In experiments on Hf2Si (I4/mcm), the density is 11.49 g/cm³ (Al2Cu type). With DFT-PBEsol, we obtain for Hf2Si (space group I4/mcm) a density of 11.73 g/cm³, an energy above competing phases of -67 meV/atom and a states at Fermi level of 0.43 per eV per atom.